When alpha-YbPdSn is calculated with r²SCAN, the energy above the convex hull is 19 meV/atom, the cohesive energy per atom is 4.00 eV/atom, the Fermi-level density of states is 1.07 per eV per atom, the unenhanced Sommerfeld coefficient γ is 7.59 mJ/(mol K²), the crystal density is 10.19 g/cm3 and the formation energy with SOC is -0.891 eV/atom.
When NiRuGaAl (space group Pmmm) is calculated with r²SCAN, the energy above the convex hull is 2 meV/atom, the cohesive energy per atom is 4.94 eV/atom, the Fermi-level density of states is 0.24 per eV per atom, the unenhanced Sommerfeld coefficient γ is 2.24 mJ/(mol K²) and the crystal density is 8.44 g/cm3.
When Hf4CrZn3 (space group P4/mmm) is calculated with r²SCAN, the energy above the convex hull is 47 meV/atom, the cohesive energy per atom is 4.32 eV/atom, the Fermi-level density of states is 0.49 per eV per atom, the unenhanced Sommerfeld coefficient γ is 9.20 mJ/(mol K²), the crystal density is 11.37 g/cm3 and the formation energy with SOC is -0.155 eV/atom.
When NaSn4Se5 (space group I4/m) is calculated with r2SCAN+rVV10, harmonic, the upper bound over lower bound of the lowest forbidden phonon frequency range (DFT-r2SCAN, 1 if there is none) is 1.13, the r2SCAN zero-point vibrational energy is 18.2 meV/atom and the r²SCAN-calculated S_vib at 298 K is 459 J/(mol K).